tetragonal Cu2 P1 Se4 [No. 121] by r2SCAN -> magnetic moment 0.00 μB per formula unit
Sr3NiPt5 [P-3m1] by r2SCAN -> magnetic moment 0.00 μB per formula unit
orthorhombic Ca1 Mn1 O6 Sr1 V1 [No. 47] by PBEsol (remark: doubtful; another spin order may be lower) -> magnetic moment 2.26 μB per formula unit
rhombohedral K1 Pt2 Te3 [No. 166] by PBE -> magnetic moment 0.00 μB per formula unit
orthorhombic Ca3 Mn1 O4 [No. 47] by r2SCAN+U -> magnetic moment 0.00 μB per formula unit
hexagonal tantalum diboride by r2SCAN -> magnetic moment 0.00 μB per formula unit
tetragonal Al8 Cu4 Th1 [No. 139] by r2SCAN -> magnetic moment 0.00 μB per formula unit
monoclinic vanadium(II) chloride [No. 12] by WC -> magnetic moment 0.00 μB per formula unit
monoclinic B1 Ba1 F1 O4 Si1 [No. 9] by r2SCAN -> magnetic moment 0.00 μB per formula unit
rhombohedral Fe3 Ta2 V1 [No. 166] by r2SCAN+SOC (remark: doubtful; other calculations of this phase find no net moment) -> magnetic moment 5.52 μB per formula unit
ZrTiNbCu [P4/nmm] by r2SCAN+rVV10 -> magnetic moment 0.00 μB per formula unit
rhombohedral Hf1 O3 Zn1 [No. 161] by r2SCAN -> magnetic moment 0.00 μB per formula unit
orthorhombic Al1 As1 Cd1 Se1 [No. 25] by r2SCAN+rVV10 -> magnetic moment 0.00 μB per formula unit
rhombohedral Ge2 Ni3 [No. 166] by r2SCAN -> magnetic moment 0.00 μB per formula unit
cubic In1 La1 Ni4 [No. 216] by r2SCAN -> magnetic moment 0.00 μB per formula unit
orthorhombic Au1 Cu3 La4 [No. 25] by r2SCAN -> magnetic moment 0.21 μB per formula unit